Computed values

Br6HOs (C2/m, monoclinic), at 4 gigapascals by r2SCAN+D3(BJ) → maximum distance from Os to its first-shell neighbors 2.489 Å, volume change -15.54 %